[SOGGA] ZrGe (F-43m): unit-cell volume (8 atoms) = 220.1 Å³, volume per atom = 27.51 Å³
[mBEEF] CsInCl2 (R-3m): unit cell volume (hexagonal axes) = 471.7 Å³, number of formula units Z = 3, volume per atom = 39.31 Å³
[r²SCAN] LaCrZr2N4 (Cmcm): conventional cell volume (32 atoms) = 418.2 Å³
[PBE] KScMg2F8 (Cm): unit cell volume (24 atoms) = 326.8 Å³
[PBEsol] Zr4InO2Se (P-6m2): volume of the unit cell (Z = 1) = 130.8 Å³
[PBE] RuCo2NiSi8 (Cm): unit cell volume = 328.4 Å³, number of atoms in the cell = 24
[HSEsol] Th2N2Te (I4/mmm): volume of the unit cell = 213.8 Å³, number of formula units Z = 2
[PBE] LaCrPb (P6_3/mmc): unit-cell volume = 328.8 Å³, number of atoms in the cell = 12
[LDA] MoAs (I4_1md): cell volume V = 124.7 Å³, number of formula units Z = 4
[r²SCAN] Mg3Ag4 (I4/mmm): volume of the conventional unit cell (14 atoms) = 255.5 Å³
[MACE-MPA-0 (machine-learned potential)] Mn3Fe3Sn2 (P-6m2): volume of the unit cell = 115.0 Å³, number of atoms in the cell = 8
[r2SCAN+U] FeO2 (C2): unit cell volume (18 atoms) = 208.3 Å³
[PBEsol] Nb4PdAg (Cmmm): unit cell volume (Z = 2) = 200.5 Å³, volume per atom = 16.71 Å³
[PBE] Cs2FI (P4/mbm): volume of the unit cell (8 atoms) = 345.6 Å³
[PBEsol] KRbLaBiSe4 (P2/m): unit cell volume (Z = 1) = 252.0 Å³
[r²SCAN] MgF2 (Pa-3): volume of the conventional unit cell (12 atoms) = 120.7 Å³
[r²SCAN] Cu2ZnSiO4 (C2/c): conventional cell volume = 326.4 Å³, number of atoms in the cell = 32
[PBEsol] Ta3VW4 (Cmmm): cell volume (Z = 2) = 255.5 Å³
[r²SCAN] SbTe3 (P4/mmm): conventional cell volume = 127.4 Å³, number of formula units Z = 1
[PBE+D3(BJ)] TaCl5 (P2_1/c) (remark: doubtful): unit-cell volume = 710.1 Å³, number of formula units Z = 4
[PBE] CuSn2P2 (R-3m): volume of the conventional unit cell (hexagonal axes) = 321.8 Å³, number of formula units Z = 3
[r²SCAN] Pd2USe4 (I4_1/a): unit cell volume (Z = 4) = 630.3 Å³
[WC] YLuN2 (P-3m1): unit-cell volume (Z = 3) = 164.9 Å³
[r2SCAN+rVV10] C5H12ClN (P2_1/c): volume of the unit cell = 664.2 Å³, number of formula units Z = 4
[EAM (force field)] CoNi7Al8 (Pmmm): unit cell volume = 182.9 Å³, number of formula units Z = 1, volume per atom = 11.43 Å³
[SevenNet-l3i5 (machine-learned potential)] KBe2BO3H2 (R32) (remark: doubtful: it relaxed to a cell whose proportions differ from the given one's by over 8%): volume of the unit cell (hexagonal axes) = 332.0 Å³, number of formula units Z = 3
[PBEsol] CeY3S6 (P2_1/m): unit cell volume (20 atoms) = 454.8 Å³, volume per atom = 22.74 Å³
[r²SCAN] PbAu2S2 (P4_12_12): volume of the conventional unit cell (20 atoms) = 497.6 Å³, volume per atom = 24.88 Å³
[MACE-MPA-0 (machine-learned potential)] SnSiGe2 (R3m): volume of the unit cell (hexagonal axes) = 303.1 Å³, number of formula units Z = 3, volume per atom = 25.26 Å³
[PBEsol] Ca2Ni3Au (R-3m): unit cell volume (hexagonal axes, 18 atoms) = 290.3 Å³
[PBE] GeSnSi2O8 (P3): unit-cell volume = 223.9 Å³, number of formula units Z = 1
[PET-OMat-S (machine-learned potential)] 9R-ZnS (R3m): unit cell volume (hexagonal axes, 18 atoms) = 363.9 Å³, volume per atom = 20.22 Å³